Calculated properties

| Formula | Symmetry | Method | Result |
|---|---|---|---|
| Na2PbPuS4 | P2/m | r²SCAN | sulfur 3p occupation number per atom 4.7; occupied S 3p band center relative to the valence band maximum -2.24 eV |
| Ge2VO6 | C2/c | r²SCAN+U | oxygen 2p occupation number per atom 5.0; occupied O 2p band center relative to the valence band maximum -3.84 eV |
| Y2AgGa3 | P3m1 | r²SCAN | yttrium 4d occupation number per atom 2.1; normalized first moment of the occupied Y 4d projected density of states about EF -2.42 eV; silver 4d occupation number per atom 9.7; normalized first moment of the occupied Ag 4d projected density of states about EF -5.41 eV; gallium 4s occupation number per atom 1.1; normalized first moment of the occupied Ga 4s projected density of states about EF -6.80 eV |
| δ′-Ti2N | I4_1/amd | r²SCAN | titanium 3d occupation number per atom 2.7; normalized first moment of the occupied Ti 3d projected density of states about EF -2.15 eV; nitrogen 2p occupation number per atom 4.2; normalized first moment of the occupied N 2p projected density of states about EF -5.44 eV |
| Ti2CoNiRh2Al2 | P-4m2 | r²SCAN | titanium 3d occupation number per atom 2.8; normalized first moment of the occupied Ti 3d projected density of states about EF -2.75 eV; cobalt 3d occupation number per atom 7.8; normalized first moment of the occupied Co 3d projected density of states about EF -2.44 eV; nickel 3d occupation number per atom 8.9; normalized first moment of the occupied Ni 3d projected density of states about EF -2.32 eV |
| Rb2SrPuBr6 | P2_1/c | r²SCAN+U | rubidium 4p occupation number per atom 6.0; occupied Rb 4p band center relative to the valence band maximum -13.12 eV; plutonium 6d occupation number per atom 1.0; occupied Pu 6d band center relative to the valence band maximum -5.36 eV; plutonium 5f occupation number per atom 6.0; occupied Pu 5f band center relative to the valence band maximum -0.36 eV |
| Fe4Pd5 | P6_3/mcm | r²SCAN | iron 3d occupation number per atom 6.5; normalized first moment of the occupied Fe 3d projected density of states about EF -3.43 eV; palladium 4d occupation number per atom 9.4; normalized first moment of the occupied Pd 4d projected density of states about EF -3.40 eV |
| KAgCrBr6 | P312 | r²SCAN+U+rVV10 | bromine 4p occupation number per atom 5.4; normalized first moment of the occupied Br 4p projected density of states about EF -2.25 eV |
| ZrFePd6 | P4/mmm | r²SCAN | zirconium 4d occupation number per atom 2.8; normalized first moment of the occupied Zr 4d projected density of states about EF -3.09 eV; iron 3d occupation number per atom 6.3; normalized first moment of the occupied Fe 3d projected density of states about EF -4.27 eV; palladium 4d occupation number per atom 9.3; normalized first moment of the occupied Pd 4d projected density of states about EF -2.98 eV |
| AuInSe2 | I-42m | r²SCAN+rVV10 | gold 5d occupation number per atom 9.6; occupied Au 5d band center relative to the valence band maximum -2.90 eV; indium 5s occupation number per atom 1.0; occupied In 5s band center relative to the valence band maximum -5.62 eV; indium 5p occupation number per atom 1.6; selenium 4p occupation number per atom 4.5 |
| InSnCl3 | R3c | r²SCAN+rVV10 | indium 5s occupation number per atom 1.9; occupied In 5s band center relative to the valence band maximum -1.81 eV; indium 5p occupation number per atom 0.8; tin 5s occupation number per atom 1.8; occupied Sn 5s band center relative to the valence band maximum -4.59 eV; tin 5p occupation number per atom 1.4 |
| MnVAsO6 | P-31c | r²SCAN+U | manganese 3d occupation number per atom 5.1; occupied Mn 3d band center relative to the valence band maximum -2.56 eV; vanadium 3d occupation number per atom 2.8; occupied V 3d band center relative to the valence band maximum -4.65 eV; arsenic 4s occupation number per atom 0.6; occupied As 4s band center relative to the valence band maximum -10.33 eV |
| Ca2Ni7P4 | Pmn21 | r²SCAN | nickel 3d occupation number per atom 8.9; normalized first moment of the occupied Ni 3d projected density of states about EF -2.31 eV; phosphorus 3p occupation number per atom 4.1; normalized first moment of the occupied P 3p projected density of states about EF -4.88 eV |
| Zr2Ir3Si5 | Ibam | r²SCAN | zirconium 4d occupation number per atom 3.1; normalized first moment of the occupied Zr 4d projected density of states about EF -2.81 eV; iridium 5d occupation number per atom 8.1; normalized first moment of the occupied Ir 5d projected density of states about EF -4.27 eV; silicon 3p occupation number per atom 2.8; normalized first moment of the occupied Si 3p projected density of states about EF -4.87 eV |
| Na3NpS4 | P2/c | r²SCAN | neptunium 6d occupation number per atom 2.6; neptunium 5f occupation number per atom 3.9; occupied Np 5f band center relative to the valence band maximum -1.17 eV; sulfur 3p occupation number per atom 4.7; occupied S 3p band center relative to the valence band maximum -1.88 eV |
| La2Pt4AgSi3 | P-4m2 | r²SCAN | lanthanum 5d occupation number per atom 2.1; normalized first moment of the occupied La 5d projected density of states about EF -2.96 eV; lanthanum 4f occupation number per atom 0.2; normalized first moment of the occupied La 4f projected density of states about EF -2.32 eV; platinum 5d occupation number per atom 9.0; normalized first moment of the occupied Pt 5d projected density of states about EF -3.88 eV |
| Ta2Nb3In | P4/mmm | r²SCAN | indium 5p occupation number per atom 2.3; normalized first moment of the occupied In 5p projected density of states about EF -2.72 eV |
| K2SeS2O6 | P2_1/c | r²SCAN | oxygen 2p occupation number per atom 4.9; occupied O 2p band center relative to the valence band maximum -3.64 eV |
| C13H13BrN2O3 | P-1 | r²SCAN+rVV10 | nitrogen 2p occupation number per atom 3.4; occupied N 2p band center relative to the valence band maximum -4.56 eV; bromine 4p occupation number per atom 5.0; occupied Br 4p band center relative to the valence band maximum -2.13 eV |
| MgNi3Sn2 | P6/mmm | r²SCAN | nickel 3d occupation number per atom 9.0; normalized first moment of the occupied Ni 3d projected density of states about EF -1.76 eV; tin 5s occupation number per atom 1.5; normalized first moment of the occupied Sn 5s projected density of states about EF -8.44 eV; tin 5p occupation number per atom 3.2; normalized first moment of the occupied Sn 5p projected density of states about EF -4.09 eV |
| Mn2ZnGa2 | C2/m | r²SCAN | gallium 4p occupation number per atom 2.6; normalized first moment of the occupied Ga 4p projected density of states about EF -3.62 eV |
| Rb2PdTe2 | Immm | r²SCAN+rVV10 | rubidium 4p occupation number per atom 6.0; occupied Rb 4p band center relative to the valence band maximum -11.53 eV; palladium 4d occupation number per atom 9.3; occupied Pd 4d band center relative to the valence band maximum -2.34 eV; tellurium 5s occupation number per atom 1.8; occupied Te 5s band center relative to the valence band maximum -10.50 eV |
| Cs2AgHgCl6 | I4/mmm | r²SCAN+rVV10 | cesium 5p occupation number per atom 6.0; occupied Cs 5p band center relative to the valence band maximum -6.94 eV; silver 4d occupation number per atom 9.5; occupied Ag 4d band center relative to the valence band maximum -3.47 eV; mercury 5d occupation number per atom 9.9; occupied Hg 5d band center relative to the valence band maximum -6.32 eV |
| BaIrP | P2_13 | r²SCAN | barium 5p occupation number per atom 6.0; normalized first moment of the occupied Ba 5p projected density of states about EF -13.33 eV; iridium 5d occupation number per atom 8.3; normalized first moment of the occupied Ir 5d projected density of states about EF -2.56 eV; phosphorus 3p occupation number per atom 3.9; normalized first moment of the occupied P 3p projected density of states about EF -3.92 eV |